First-principles data

Ni2Ga (P63/mmc, no. 194) by r2SCAN meta-GGA -> volume of the unit cell (6 atoms) 68.70 Å³
W4Al3B4 (Immm, no. 71) by DFT (PBEsol) -> conventional cell volume (22 atoms) 247.7 Å³